First-principles data

| formula | symmetry | case | method | result |
|---|---|---|---|---|
| TiBr3 | Pm-3m | double counting: following, kelvin: 600 | PBEsol+DMFT at 600 K, paramagnetic | Eg (DMFT, paramagnetic) 0.0 eV; mass renormalisation factor within DMFT 2.2; Sommerfeld coefficient γ per formula unit from DMFT 16.7 mJ/(mol K²); largest PM-state long-lived site magnetic moment along one axis calculated with DMFT 0.7 μ_B; largest equal-time local moment ⟨m_z²⟩^(1/2) from dynamical mean-field theory (DMFT) 1.51 μ_B |
| Mn3SiN4 | #121 | double counting: following, kelvin: 600 | PBEsol+DMFT at 600 K, paramagnetic | Eg (DMFT, paramagnetic) 0.0 eV; largest PM-state long-lived site magnetic moment along one axis calculated with DMFT 4.2 μ_B; largest equal-time local moment ⟨m_z²⟩^(1/2) from dynamical mean-field theory (DMFT) 4.27 μ_B |
| VMnSi (vanadium manganese silicide) | #62 | double counting: fixed, kelvin: 600 | PBEsol+DMFT at 600 K with a fixed double counting, paramagnetic | Eg (DMFT, paramagnetic) 0.0 eV; largest PM-state long-lived site magnetic moment along one axis calculated with DMFT 1.6 μ_B; largest equal-time local moment ⟨m_z²⟩^(1/2) from dynamical mean-field theory (DMFT) 2.42 μ_B |
| KNi4Se4 (potassium nickel selenide) | #65 | double counting: fixed, kelvin: 600 | PBEsol+DMFT at 600 K with a fixed double counting, paramagnetic | Eg (DMFT, paramagnetic) 0.0 eV; mass renormalisation factor within DMFT 1.6; Sommerfeld coefficient γ per formula unit from DMFT 47.9 mJ/(mol K²); largest PM-state long-lived site magnetic moment along one axis calculated with DMFT 0.3 μ_B; largest equal-time local moment ⟨m_z²⟩^(1/2) from dynamical mean-field theory (DMFT) 1.08 μ_B |
| CsNi2Te2 (cesium nickel telluride) | #139 | double counting: fixed, kelvin: 600 | PBEsol+DMFT at 600 K with a fixed double counting, paramagnetic | Eg (DMFT, paramagnetic) 0.0 eV; mass renormalisation factor within DMFT 1.8; Sommerfeld coefficient γ per formula unit from DMFT 24.1 mJ/(mol K²); largest PM-state long-lived site magnetic moment along one axis calculated with DMFT 0.3 μ_B; largest equal-time local moment ⟨m_z²⟩^(1/2) from dynamical mean-field theory (DMFT) 1.02 μ_B |
| CsTiO2 (cesium titanium oxide) | #227 | double counting: fixed, kelvin: 600 | PBEsol+DMFT at 600 K with a fixed double counting, paramagnetic | Eg (DMFT, paramagnetic) 0.0 eV; mass renormalisation factor within DMFT 2.0; Sommerfeld coefficient γ per formula unit from DMFT 19.5 mJ/(mol K²); largest PM-state long-lived site magnetic moment along one axis calculated with DMFT 0.6 μ_B; largest equal-time local moment ⟨m_z²⟩^(1/2) from dynamical mean-field theory (DMFT) 1.42 μ_B |
| K2ScCrO4 (potassium scandium chromium oxide) | #166 | double counting: following, kelvin: 600 | PBEsol+DMFT at 600 K, paramagnetic | Eg (DMFT, paramagnetic) 2.9 eV; largest PM-state long-lived site magnetic moment along one axis calculated with DMFT 3.0 μ_B; largest equal-time local moment ⟨m_z²⟩^(1/2) from dynamical mean-field theory (DMFT) 3.10 μ_B |
| 1T-VI2 | - | double counting: following, kelvin: 600 | PBEsol+DMFT at 600 K, paramagnetic | Eg (DMFT, paramagnetic) 2.3 eV; largest PM-state long-lived site magnetic moment along one axis calculated with DMFT 3.0 μ_B; largest equal-time local moment ⟨m_z²⟩^(1/2) from dynamical mean-field theory (DMFT) 3.13 μ_B |
| Hf3Fe4Ge4 (hafnium iron germanide) | #71 | double counting: fixed, kelvin: 600 | PBEsol+DMFT at 600 K with a fixed double counting, paramagnetic | Eg (DMFT, paramagnetic) 0.0 eV; mass renormalisation factor within DMFT 2.5; Sommerfeld coefficient γ per formula unit from DMFT 86.6 mJ/(mol K²); largest PM-state long-lived site magnetic moment along one axis calculated with DMFT 1.1 μ_B; largest equal-time local moment ⟨m_z²⟩^(1/2) from dynamical mean-field theory (DMFT) 2.00 μ_B |
| MoMnP (molybdenum manganese phosphide) | #62 | double counting: fixed, kelvin: 600 | PBEsol+DMFT at 600 K with a fixed double counting, paramagnetic | Eg (DMFT, paramagnetic) 0.0 eV; mass renormalisation factor within DMFT 2.2; Sommerfeld coefficient γ per formula unit from DMFT 18.5 mJ/(mol K²); largest PM-state long-lived site magnetic moment along one axis calculated with DMFT 1.1 μ_B; largest equal-time local moment ⟨m_z²⟩^(1/2) from dynamical mean-field theory (DMFT) 2.25 μ_B |
| Fe2Pd4GaSb (iron palladium gallium antimonide) | #166 | double counting: fixed, kelvin: 600 | PBEsol+DMFT at 600 K with a fixed double counting, paramagnetic | Eg (DMFT, paramagnetic) 0.0 eV; largest PM-state long-lived site magnetic moment along one axis calculated with DMFT 2.8 μ_B; largest equal-time local moment ⟨m_z²⟩^(1/2) from dynamical mean-field theory (DMFT) 2.93 μ_B |
| TaMn4Co10Ge5 (tantalum manganese cobalt germanide) | #87 | double counting: fixed, kelvin: 600 | PBEsol+DMFT at 600 K with a fixed double counting, paramagnetic | Eg (DMFT, paramagnetic) 0.0 eV; largest PM-state long-lived site magnetic moment along one axis calculated with DMFT 3.5 μ_B; largest equal-time local moment ⟨m_z²⟩^(1/2) from dynamical mean-field theory (DMFT) 3.62 μ_B |